Simulation summary

At the r²SCAN and r²SCAN+rVV10 level, wurtzite cadmium(II) selenide shows a max. EO coefficient rij of 4.05 pm/V, a max. electro-optic FOM (n³r) of 66.0 pm/V and a max. EO figure of merit n³r/εr (εr parallel to the field) of 6.64 pm/V.
At the r²SCAN+rVV10 level, orthorhombic Y4CCl6 (space group Pbam) shows a principal EFG component Vzz at the C site of -0.15 ×10²¹ V/m² and a (Vxx − Vyy)/Vzz at the C site of 0.13.
At the vdW-DF-C09 level, orthorhombic GaAlNAs (space group Pmn21) shows a N(E) within ~0.2 eV of EF of 0.102 states/eV per atom.
According to r²SCAN with HSE06 band edges, the Ho_Tb defect in monoclinic TbHo3S6 (space group P21/m) (in the growth that favours it most) has a formation energy at the VBM for charge state +2 of 0.26 eV and a formation energy at the VBM for charge state 0 of 0.14 eV.
According to PBEsol, Ti3CuZn2 (space group P4mm) has a net magnetization of 0.05 μB per atom.
At the r2SCAN level, hexagonal SrSnSi3O9 (space group P-6c2) shows a u_rms of Sr along c at 298 K of 0.119 Å, a root-mean-square displacement of strontium perpendicular to the c axis at 298 K of 0.095 Å, a u_rms of Sn along c at 298 K of 0.059 Å, a root-mean-square displacement of tin perpendicular to the c axis at 298 K of 0.067 Å, a u_rms of Si along c at 298 K of 0.067 Å and a root-mean-square displacement of silicon perpendicular to the c axis at 298 K of 0.064 Å.
According to r²SCAN+rVV10, orthorhombic Ba2PtAs3 (space group Fmmm) has an imaginary part of the interband dielectric function at 3 eV of 9.3 and an imaginary part of the interband dielectric function at 5 eV of 6.8.
At the r²SCAN+D3(BJ)-ATM level, tetragonal CaAg3Ge (space group P4mm) shows a N(E) within ~0.2 eV of EF of 0.446 states/eV per atom, an unscreened plasma energy averaged over polarisation directions of 5.048 eV, a ħω_p,ab of 5.048 eV, a Drude ħω_p (c-axis component) of 5.050 eV, an orientation-averaged ρλ product of 14.35 10⁻¹⁶ Ω m² and a bulk resistivity × MFP, basal plane of 14.15 10⁻¹⁶ Ω m².
According to r²SCAN+rVV10, monoclinic Cs3Sc2CrTe6 (space group C2/m) has an average volume per atom of 34.4 A^3/atom.
At the HSE06+D3 level, monoclinic Mg2BrI3 (space group Pm) (+3% uniaxial strain along [010]) (remark: without LO-TO splitting) shows a top zone-centre optical mode of 270 cm-1.
At the r2SCAN level, Y4AgSe2S (space group P2/m) shows a Re εr at 633 nm wavelength of -2.1 and an imaginary part of the relative permittivity at 633 nm of 10.
At the r²SCAN+D3(BJ) level, HfSe3 (space group P21/m) (-1.5% uniaxial strain along [010]) shows a calculated band-gap energy of 0.39 eV. In experiments on unstrained HfSe3 (ZrSe3 type, P21/m), the optical gap is 1.02 eV (diffuse reflectance spectroscopy).
According to HSE06, a random mixed crystal of Y0.25In0.75TaO4 (space group P2/c) has an energy gap to the conduction band edge at the zone-boundary point k = (0, 0.5, 0) of 5.61 eV, a band gap to the lowest conduction state at the zone centre (Γ) of 5.64 eV, a band gap from the valence band maximum to the conduction band edge near k = (0.28, 0.37, −0.37) of 5.74 eV and a band gap from the valence band maximum to the conduction band edge near k = (0.28, 0.48, −0.26) of 5.79 eV.
At the HSE06 level, the (10-10) surface plane of trigonal RbW3Cl9 (space group P-3) (terminated by 2 Cl, with Cl beneath, from the bulk band edges) shows a VBM depth below vacuum of 5.81 eV.
At the r2SCAN level, orthorhombic BaLaAuO3 (space group Cmcm) shows an effective mass of holes in the c direction of 0.90 mₑ, a hole mass along the a-axis of 8.5 mₑ and a mh* along b of 12 mₑ.
According to r2SCAN, orthorhombic Hf3Ir5 (space group Cmmm) has a CIELAB lightness of 78, a CIELAB a* of -1, a CIELAB b* of 4 and a chroma C* of 4.